r2SCAN run on Lu₇TiPt₁₆Cu₈ (P4/mmm) finished: volume of the unit cell = 507.5 Å³, number of atoms in the cell = 32
PBEsol run on HfTaMo (Imma) finished: unit cell volume (12 atoms) = 221.0 Å³
r2SCAN run on SrIr₂Sn₂ (I4/mmm) finished: unit cell volume (10 atoms) = 225.7 Å³
r2SCAN run on BaCo₂AsP (I4mm) finished: unit cell volume (10 atoms) = 187.3 Å³
r2SCAN run on BaSi₂Te₅ (Fd3̄m) finished: unit cell volume (128 atoms) = 4790 Å³
r²SCAN+rVV10 run on α-V₂O₅ (Pmmn) finished: unit-cell volume (Z = 2) = 172.6 Å³
HISS run on Mo₂IrCu (Fmmm) finished: volume of the conventional unit cell (Z = 4) = 222.4 Å³
r2SCAN run on TcH2 (Fm-3m) finished: cell volume V = 80.52 Å³, number of atoms in the cell = 12, volume per atom = 6.710 Å³
PBE run on Ga₂Al₂N₂AsP (P2) finished: unit-cell volume = 128.2 Å³, number of formula units Z = 1
r2SCAN run on TlSbTeO₆ (P312) finished: cell volume V (9 atoms) = 150.5 Å³
optB88-vdW run on Sn₃Ge₃S₂Se₂Te₂ (Cm) finished: volume of the conventional unit cell (24 atoms) = 659.2 Å³
r²SCAN+rVV10 run on Sr₅As₃ (P6₃/mcm) finished: conventional cell volume = 501.1 Å³, number of formula units Z = 2, volume per atom = 31.32 Å³